Calculated properties

## rhombohedral Bi2SrO4 (#166), p-type carriers
r2SCAN + SOC results
maximum PF/τ at room temperature: 19 ×10¹⁰ W/(m K² s)
maximum PF/τ at 600 K: 35 ×10¹⁰ W/(m K² s)
maximum PF/τ at 900 K: 43 ×10¹⁰ W/(m K² s)

## YGaTe3 (Ama2), holes
r2SCAN + SOC results
remark: The undoped crystal's own electrons and holes change the coefficient by 10 μV/K or more up to 10¹⁸ per cm³ at 600 K and up to 10¹⁹ at 900 K, and the second set's often at heavier doping and lower temperature too. Those values hang on the gap, and on giving electrons and holes the same relaxation time. r2SCAN usually makes a gap too narrow. HSE06 gives these bands a gap of 0.84 eV
maximum PF/τ at room temperature: 3.7 ×10¹⁰ W/(m K² s)
maximum PF/τ at 600 K: 8.3 ×10¹⁰ W/(m K² s)
maximum PF/τ at 900 K: 13 ×10¹⁰ W/(m K² s)

## monoclinic ordered CuGa0.5Al0.5SeS (#5), electron carriers
r2SCAN + SOC results
maximum PF/τ at room temperature: 2.3 ×10¹⁰ W/(m K² s)
maximum PF/τ at 600 K: 8.7 ×10¹⁰ W/(m K² s)
maximum PF/τ at 900 K: 19 ×10¹⁰ W/(m K² s)

## monoclinic Hf2Na5F13 (#12), electron carriers
r2SCAN + SOC results
maximum S²σ/τ at room temperature for abs(S) ≥ 100 μV/K: 2.6 ×10¹⁰ W/(m K² s)

## orthorhombic strontium tetrahydroborate (#60), electron carriers
HSE06 + SOC results
maximum PF/τ at room temperature: 9.6 ×10¹⁰ W/(m K² s)
maximum PF/τ at 600 K: 24 ×10¹⁰ W/(m K² s)
maximum PF/τ at 900 K: 32 ×10¹⁰ W/(m K² s)

## orthorhombic cesium tetrafluoroaurate(III) (#71), p-type carriers
HSE06 + SOC results
maximum PF/τ at room temperature: 7.6 ×10¹⁰ W/(m K² s)
maximum PF/τ at 600 K: 8.7 ×10¹⁰ W/(m K² s)
maximum PF/τ at 900 K: 7.5 ×10¹⁰ W/(m K² s)

## orthorhombic MgSrBaP2 (#36), p-type carriers
HSE06 + SOC results
maximum PF/τ at room temperature: 6.7 ×10¹⁰ W/(m K² s)
maximum PF/τ at 600 K: 19 ×10¹⁰ W/(m K² s)
maximum PF/τ at 900 K: 30 ×10¹⁰ W/(m K² s)

## Ba5Bi2OSe (P4/mmm), holes
HSE06 + SOC results
maximum PF/τ at room temperature: 3.3 ×10¹⁰ W/(m K² s)
maximum PF/τ at 600 K: 6.7 ×10¹⁰ W/(m K² s)
maximum PF/τ at 900 K: 9.6 ×10¹⁰ W/(m K² s)

## orthorhombic Sn4CaTe5 (#71), electron carriers
r2SCAN + SOC results
remark: The undoped crystal's own electrons and holes change the coefficient by 10 μV/K or more up to 10¹⁸ per cm³ at 600 K and up to 10¹⁹ at 900 K, and the second set's often at heavier doping and lower temperature too. Those values, of which some even have their sign reversed, hang on the gap, and on giving electrons and holes the same relaxation time. r2SCAN usually makes a gap too narrow. HSE06 gives these bands a gap of 0.40 eV
maximum S²σ/τ at room temperature for abs(S) ≥ 100 μV/K: 12 ×10¹⁰ W/(m K² s)
maximum S²σ/τ at 600 K for abs(S) ≥ 100 μV/K: 47 ×10¹⁰ W/(m K² s)

## triclinic Ta2Mg2O7 (#2), electron carriers
HSE06 + SOC results
maximum PF/τ at room temperature: 12 ×10¹⁰ W/(m K² s)
maximum PF/τ at 600 K: 24 ×10¹⁰ W/(m K² s)
maximum PF/τ at 900 K: 27 ×10¹⁰ W/(m K² s)

## rhombohedral barium hexafluoroplatinate(IV) (#166), electron carriers
r2SCAN + SOC results
maximum PF/τ at room temperature: 34 ×10¹⁰ W/(m K² s)
maximum PF/τ at 600 K: 47 ×10¹⁰ W/(m K² s)
maximum PF/τ at 900 K: 47 ×10¹⁰ W/(m K² s)

## Ba3Si2As4 (C2/c), electrons
HSE06 + SOC results
maximum S²σ/τ at room temperature for abs(S) ≥ 100 μV/K: 4.8 ×10¹⁰ W/(m K² s)

## triclinic Sn5O10P2 (#2), p-type carriers
HSE06 + SOC results
maximum PF/τ at room temperature: 6.9 ×10¹⁰ W/(m K² s)
maximum PF/τ at 600 K: 12 ×10¹⁰ W/(m K² s)
maximum PF/τ at 900 K: 18 ×10¹⁰ W/(m K² s)

## monoclinic Sr2Sb2O2Se3 (#12), p-type carriers
HSE06 + SOC results
maximum S²σ/τ at room temperature for abs(S) ≥ 100 μV/K: 4.5 ×10¹⁰ W/(m K² s)
maximum S²σ/τ at 600 K for abs(S) ≥ 100 μV/K: 24 ×10¹⁰ W/(m K² s)

## NaLaMgWO6 (C2/m), holes
r2SCAN + SOC results
maximum PF/τ at room temperature: 14 ×10¹⁰ W/(m K² s)
maximum PF/τ at 600 K: 18 ×10¹⁰ W/(m K² s)
maximum PF/τ at 900 K: 22 ×10¹⁰ W/(m K² s)

## orthorhombic AlInO3 (#62), p-type carriers
r2SCAN + SOC results
maximum PF/τ at room temperature: 21 ×10¹⁰ W/(m K² s)
maximum PF/τ at 600 K: 34 ×10¹⁰ W/(m K² s)
maximum PF/τ at 900 K: 37 ×10¹⁰ W/(m K² s)

## triclinic Sr2P4O12·6H2O (#2), electron carriers
r2SCAN + SOC results
maximum PF/τ at room temperature: 3.0 ×10¹⁰ W/(m K² s)
maximum PF/τ at 600 K: 8.3 ×10¹⁰ W/(m K² s)
maximum PF/τ at 900 K: 15 ×10¹⁰ W/(m K² s)

## monoclinic TaGaBaO5 (#15), electron carriers
HSE06 + SOC results
maximum S²σ/τ at room temperature for abs(S) ≥ 100 μV/K: 3.7 ×10¹⁰ W/(m K² s)

## tetragonal In5CuSe4S4 (#111), electron carriers
r2SCAN + SOC results
remark: The undoped crystal's own electrons and holes change the coefficient by 10 μV/K or more up to 10¹⁸ per cm³ at 900 K, and the second set's often at heavier doping and lower temperature too. Those values hang on the gap, and on giving electrons and holes the same relaxation time. r2SCAN usually makes a gap too narrow. HSE06 gives these bands a gap of 1.34 eV
maximum PF/τ at room temperature: 1.5 ×10¹⁰ W/(m K² s)
maximum PF/τ at 600 K: 4.1 ×10¹⁰ W/(m K² s)
maximum PF/τ at 900 K: 7.4 ×10¹⁰ W/(m K² s)

## monoclinic InAuS (#14), p-type carriers
r2SCAN + SOC results
remark: The undoped crystal's own electrons and holes change the coefficient by 10 μV/K or more up to 10¹⁸ per cm³ at 900 K, and the second set's often at heavier doping and lower temperature too. Those values hang on the gap, and on giving electrons and holes the same relaxation time. r2SCAN usually makes a gap too narrow. HSE06 gives these bands a gap of 1.37 eV
maximum PF/τ at room temperature: 20 ×10¹⁰ W/(m K² s)
maximum PF/τ at 600 K: 47 ×10¹⁰ W/(m K² s)
maximum PF/τ at 900 K: 63 ×10¹⁰ W/(m K² s)

## plumboselite (Pb3O5Se), p-type carriers
r2SCAN + SOC results
maximum PF/τ at room temperature: 8.9 ×10¹⁰ W/(m K² s)
maximum PF/τ at 600 K: 18 ×10¹⁰ W/(m K² s)
maximum PF/τ at 900 K: 23 ×10¹⁰ W/(m K² s)

## orthorhombic ZnMg2O3 (#36), p-type carriers
r2SCAN + SOC results
maximum PF/τ at room temperature: 14 ×10¹⁰ W/(m K² s)
maximum PF/τ at 600 K: 28 ×10¹⁰ W/(m K² s)
maximum PF/τ at 900 K: 31 ×10¹⁰ W/(m K² s)

## tetragonal TiBaN2 (#129), p-type carriers
r2SCAN + SOC results
remark: The undoped crystal's own electrons and holes change the coefficient by 10 μV/K or more up to 10¹⁸ per cm³ at 900 K, and the second set's often at heavier doping and lower temperature too. Those values hang on the gap, and on giving electrons and holes the same relaxation time. r2SCAN usually makes a gap too narrow. HSE06 gives these bands a gap of 1.74 eV
maximum PF/τ at room temperature: 29 ×10¹⁰ W/(m K² s)
maximum PF/τ at 600 K: 61 ×10¹⁰ W/(m K² s)
maximum PF/τ at 900 K: 96 ×10¹⁰ W/(m K² s)

## hexagonal Nb3YS6 (#193), electron carriers
r2SCAN + SOC results
remark: The undoped crystal's own electrons and holes change the coefficient by 10 μV/K or more up to 10¹⁸ per cm³ at 600 K and up to 10¹⁹ at 900 K, and the second set's often at heavier doping and lower temperature too. Those values hang on the gap, and on giving electrons and holes the same relaxation time. r2SCAN usually makes a gap too narrow. HSE06 gives these bands a gap of 0.85 eV
maximum PF/τ at room temperature: 8.7 ×10¹⁰ W/(m K² s)

## orthorhombic Zn3Cs2S4 (#72), p-type carriers
HSE06 + SOC results
maximum PF/τ at room temperature: 9.3 ×10¹⁰ W/(m K² s)

## orthorhombic Sn2CaO4 (#74), p-type carriers
r2SCAN + SOC results
maximum PF/τ at room temperature: 9.1 ×10¹⁰ W/(m K² s)
maximum PF/τ at 600 K: 25 ×10¹⁰ W/(m K² s)
maximum PF/τ at 900 K: 40 ×10¹⁰ W/(m K² s)

## BaLaAgS3 (Cmcm), holes
r2SCAN + SOC results
maximum PF/τ at room temperature: 11 ×10¹⁰ W/(m K² s)
maximum PF/τ at 600 K: 28 ×10¹⁰ W/(m K² s)
maximum PF/τ at 900 K: 40 ×10¹⁰ W/(m K² s)

## SmB3O6 (C2/c), holes
r2SCAN + SOC results
maximum PF/τ at room temperature: 12 ×10¹⁰ W/(m K² s)
maximum PF/τ at 600 K: 26 ×10¹⁰ W/(m K² s)
maximum PF/τ at 900 K: 34 ×10¹⁰ W/(m K² s)

## monoclinic ordered BeSnAs1.5P0.5 (#5), p-type carriers
HSE06 + SOC results
maximum PF/τ at room temperature: 6.5 ×10¹⁰ W/(m K² s)
maximum PF/τ at 600 K: 25 ×10¹⁰ W/(m K² s)
maximum PF/τ at 900 K: 52 ×10¹⁰ W/(m K² s)

## V2O5 (Cmcm), holes
r2SCAN + SOC results
remark: The holes are so heavy that they may hop rather than move in bands, which the calculation assumes
maximum PF/τ at room temperature: 23 ×10¹⁰ W/(m K² s)
maximum PF/τ at 600 K: 26 ×10¹⁰ W/(m K² s)
maximum PF/τ at 900 K: 27 ×10¹⁰ W/(m K² s)

## orthorhombic ordered AgSn0.5Si0.5Te2 (#42), electron carriers
r2SCAN + SOC results
remark: The undoped crystal's own electrons and holes change the coefficient by 10 μV/K or more up to 10¹⁸ per cm³ at 600 K and up to 10¹⁹ at 900 K, and the second set's often at heavier doping and lower temperature too. Those values hang on the gap, and on giving electrons and holes the same relaxation time. r2SCAN usually makes a gap too narrow. HSE06 gives these bands a gap of 0.70 eV
maximum S²σ/τ at room temperature for abs(S) ≥ 100 μV/K: 2.0 ×10¹⁰ W/(m K² s)

## trigonal InGeO3 (#162), electron carriers
HSE06 + SOC results
maximum PF/τ at room temperature: 2.2 ×10¹⁰ W/(m K² s)
maximum PF/τ at 600 K: 5.9 ×10¹⁰ W/(m K² s)
maximum PF/τ at 900 K: 11 ×10¹⁰ W/(m K² s)